Calculated properties

Within r²SCAN, Ba3PtZn2 (space group Pnma, orthorhombic) is found to have a bulk modulus of 20 GPa.

IrCoCu2Al6 (space group P3m1) was studied in MACE-MPA-0 (machine-learned potential), where its bulk modulus equals 135 GPa.

Within r²SCAN, ScIr2Ga7 (space group I4/mmm, tetragonal) is found to have a bulk modulus of 111 GPa.

Within r2SCAN+rVV10, SnTeSe (space group C2/m) is found to have a bulk modulus of 29 GPa.

Within MACE-MPA-0 (machine-learned potential), Mg2PbGeP4 (space group I-4, tetragonal) is found to have a bulk modulus of 64 GPa.

LaCuAsF (space group P4/nmm, tetragonal) was studied in r²SCAN, where its bulk modulus equals 103 GPa.

UO3 (space group P-3m1) was studied in r2SCAN+rVV10, where its bulk modulus equals 56 GPa.

Ba8In6O17 (space group C2/m) was studied in r²SCAN, where its bulk modulus equals 87 GPa.

Fe3CoAs4 (space group P2_1/m, monoclinic) was studied in r²SCAN, where its bulk modulus equals 110 GPa.

Cs3ZnI5 (space group Pnma) was studied in r2SCAN+rVV10, where its bulk modulus equals 12 GPa.

Ba3Nb2VO9 (space group P-3m1, trigonal) was studied in r2SCAN+U, where its bulk modulus equals 146 GPa.

Nb2Au4Cd3 (space group P-3m1) was studied in PBEsol, where its bulk modulus equals 143 GPa.

Ba6Zn6ZrS14 (space group I4/mcm, tetragonal) was studied in r2SCAN+rVV10, where its bulk modulus equals 54 GPa.

Co3Ni5 (space group P2/m, monoclinic) was studied in r²SCAN, where its bulk modulus equals 220 GPa.

Within SevenNet-l3i5 (machine-learned potential), Ti4AuZn3 (space group P4/mmm) is found to have a bulk modulus of 124 GPa.

Within r²SCAN, Pd3PtSb4 (space group P2/m, monoclinic) is found to have a bulk modulus of 120 GPa.

LaPt3Au2 (space group P6/mmm, hexagonal) was studied in r²SCAN, where its bulk modulus equals 166 GPa.

rock-salt zirconium carbide was studied in LDA, where its bulk modulus equals 248 GPa. In the lab, ZrC (Fm-3m) shows a bulk modulus of 209 GPa (ultrasonic).

Within rVV10, La4TeSe3At4 (space group Cm) is found to have a bulk modulus of 24 GPa.

Within PBEsol, Ta2NbMo3 (space group R-3m, rhombohedral) (on the lattice of Hf2NbMo3) is found to have a bulk modulus of 188 GPa.

chalcopyrite silver aluminum selenide was studied in GAM, where its bulk modulus equals 43 GPa.

Within r²SCAN, Cs2BiF6 (space group Fm-3m, cubic) is found to have a bulk modulus of 14 GPa.

Within r²SCAN, RbSc4Zr3N8 (space group R-3m, rhombohedral) is found to have a bulk modulus of 180 GPa.

Ba4HfP4 (space group P-43n) was studied in r2SCAN+rVV10, where its bulk modulus equals 45 GPa.

Ba8NSe3S3 (space group R-3m, rhombohedral) was studied in r2SCAN+rVV10, where its bulk modulus equals 40 GPa.

Mg3ZnTe4 (space group P-4m2, tetragonal) was studied in r2SCAN+rVV10, where its bulk modulus equals 41 GPa.

HoCu4Al8 (space group I4/mmm, tetragonal) was studied in r²SCAN, where its bulk modulus equals 115 GPa.

Sc5Te4Se (space group I4/mmm, tetragonal) was studied in r2SCAN+rVV10, where its bulk modulus equals 63 GPa.

Zr3Ru2Si4 (space group C2/m, monoclinic) was studied in PBEsol, where its bulk modulus equals 172 GPa.

Within r²SCAN, Ni6InSi (space group P4/mmm) is found to have a bulk modulus of 199 GPa.

Within PET-MAD-S 1.6 (machine-learned potential), In4NP2Sb (space group Pmm2, orthorhombic) is found to have a bulk modulus of 70 GPa.

Within PBEsol, HgP2 (space group Pna2_1, orthorhombic) is found to have a bulk modulus of 65 GPa.